Calculated properties

Within r2SCAN, AlMn4Ti in F-43m, No. 216 (-1.5% biaxial strain in the (111) plane) is found to have a DOS near EF (about ±0.2 eV) of 1.171 states/eV per atom, a strain energy of 6.343 meV/atom and an average in-plane stress (σxx + σyy)/2 (tensile > 0) of -5.674 GPa.

Within HSE06, ZrTi2PdO in I4/mcm is found to have a DOS near EF (about ±0.2 eV) of 0.611 states/eV per atom.

Within r2SCAN, Y6AlGaN2 in Fm-3m (+4.5% shear strain between [110] and [001]) is found to have a DOS near EF (about ±0.2 eV) of 0.383 states/eV per atom, a strain energy of 9.275 meV/atom and a shear component of the stress tensor of 3.062 GPa.

Within r²SCAN+D3(BJ), Sr6PtAg in Amm2 is found to have a DOS near EF (about ±0.2 eV) of 0.818 states/eV per atom.

AlNbCN in P-6m2 was studied in rVV10, where its DOS near EF (about ±0.2 eV) equals 0.439 states/eV per atom.

InV2 in I4/mmm, No. 139 (+3% uniaxial strain along [001]) was studied in r2SCAN, where its DOS near EF (about ±0.2 eV) equals 0.631 states/eV per atom, its mean Fermi velocity ⟨vF⟩ equals 3.883 10⁵ m/s, its Drude ħω_p (rms average over x, y and z) equals 4.187 eV, its intraband plasma energy for polarisation parallel to the basal plane equals 4.925 eV, its c-axis Drude plasma frequency equals 2.022 eV and its directionally averaged resistivity–mean free path product equals 12.47 10⁻¹⁶ Ω m².

Al2La4O in I4/mmm, No. 139 was studied in r2SCAN, where its DOS near EF (about ±0.2 eV) equals 0.687 states/eV per atom, its GH equals 22.66 GPa, its E_VRH equals 59.67 GPa, its elastic stiffness coefficient c11 equals 111.5 GPa, its elastic stiffness coefficient c12 equals 36.40 GPa and its elastic stiffness coefficient c13 equals 35.39 GPa.

Pt2B in Fm-3m, No. 225 was studied in MS-B86bl, where its DOS near EF (about ±0.2 eV) equals 0.231 states/eV per atom, its mean Fermi velocity ⟨vF⟩ equals 11.98 10⁵ m/s and its ΔE (vs. Pnnm phase) equals -35.95 meV/atom.

Within HISS+SOC, AgZr4Hf in P4/mmm, No. 123 is found to have a DOS near EF (about ±0.2 eV) of 0.819 states/eV per atom.

GaAuSr4 in P4/mmm, No. 123 was studied in LDA+SOC, where its DOS near EF (about ±0.2 eV) equals 0.868 states/eV per atom.

A (001) slab of Al2Ni2Co (about 7 Å thick (on the ordered crystal's own axes), with Ag for the outermost Ni) was studied in BLYP, where its DOS near EF (about ±0.2 eV) equals 0.421 states/eV per atom, its spin polarization near the Fermi level equals 28.66 % and its highest spin magnetic moment among all atomic sites equals 0.240 μ_B.

AlB2Sb3 in P3m1, No. 156 was studied in LDA, where its DOS near EF (about ±0.2 eV) equals 0.153 states/eV per atom.

Within HISS, ZnRhY in Cmcm, No. 63 is found to have a DOS near EF (about ±0.2 eV) of 0.424 states/eV per atom.

Ga3AlP2Bi2 in R3m, No. 160 was studied in HSE06, where its DOS near EF (about ±0.2 eV) equals 0.047 states/eV per atom.

Within r2SCAN, the Co (0001) surface in P6/mmm, No. 191 (11.2 Å film) is found to have a DOS near EF (about ±0.2 eV) of 0.691 states/eV per atom, a spin polarization near the Fermi level of -57.40 %, a highest spin magnetic moment among all atomic sites of 2.015 μ_B and an orbital magnetic moment of the most magnetic element of 0.072 μ_B.

Al5FeHf in P4/mmm, No. 123 was studied in r2SCAN (remark: doubtful: the average over energy may be far from the value at the Fermi level itself, and can even change the other way), where its DOS near EF (about ±0.2 eV) equals 0.364 states/eV per atom.

Within HSE06, ZrTe in P-6m2, No. 187 (-1.5% uniaxial strain along [1-100]) is found to have a DOS near EF (about ±0.2 eV) of 0.089 states/eV per atom.

the CuPd2Ta (100) surface in I4/mmm, No. 139 (7.7 Å film) was studied in HSE06, where its DOS near EF (about ±0.2 eV) equals 0.480 states/eV per atom.

Within HSE12, RhTa5 in P4/mmm, No. 123 (-2% biaxial strain in the (001) plane) is found to have a DOS near EF (about ±0.2 eV) of 0.545 states/eV per atom and an average in-plane stress (σxx + σyy)/2 (tensile > 0) of -6.261 GPa.

La2PdAs2 in P63/mmc (+1% biaxial strain in the (0001) plane) was studied in HSE06, where its DOS near EF (about ±0.2 eV) equals 0.103 states/eV per atom.

NbTiMoTe6 in P3m1 was studied in rVV10, where its DOS near EF (about ±0.2 eV) equals 0.535 states/eV per atom.

Zn3TiSc2 in Cmmm, No. 65 was studied in r2SCAN, where its DOS near EF (about ±0.2 eV) equals 0.582 states/eV per atom, its spin polarization near the Fermi level equals -13.56 % and its highest spin magnetic moment among all atomic sites equals 0.998 μ_B.

CaPt2B2C in I4/mmm was studied in r²SCAN+rVV10, where its DOS near EF (about ±0.2 eV) equals 0.137 states/eV per atom.

Within PBEsol, the PdRhO2 (10-10) surface in R-3m, No. 166 (5.2 Å film) is found to have a DOS near EF (about ±0.2 eV) of 0.627 states/eV per atom.

A (001) slab of Al3Mn4 (about 10 Å thick ({100} on the underlying cubic axes)) was studied in HSE06, where its DOS near EF (about ±0.2 eV) equals 0.623 states/eV per atom.

the MoW2Nb2 (110) surface in Fmm2, No. 42 (5.2 Å film) was studied in PBEsol, where its DOS near EF (about ±0.2 eV) equals 1.128 states/eV per atom.

Zn3Au2La in P6/mmm, No. 191 (on the lattice of LaRh2Zn3) was studied in HSE06, where its DOS near EF (about ±0.2 eV) equals 0.448 states/eV per atom.

PdCuY2 in Fm-3m, No. 225 was studied in LDA+SOC, where its DOS near EF (about ±0.2 eV) equals 0.709 states/eV per atom and its mean Fermi velocity ⟨vF⟩ equals 5.058 10⁵ m/s.

Ag2Sb2SeS5 in Cm, No. 8 (at 3 GPa) was studied in rMS-RPBEl, where its DOS near EF (about ±0.2 eV) equals 0.495 states/eV per atom.

Within TM, PtFeSc4 in P4/mmm, No. 123 is found to have a DOS near EF (about ±0.2 eV) of 0.809 states/eV per atom.

Ni2RuTaO6 in R3 was studied in OFR2, where its DOS near EF (about ±0.2 eV) equals 0.546 states/eV per atom, its spin polarization near the Fermi level equals -98.73 % and its highest spin magnetic moment among all atomic sites equals 1.496 μ_B.

HgSnBi2 in I-42d was studied in PBEsol, where its DOS near EF (about ±0.2 eV) equals 0.187 states/eV per atom.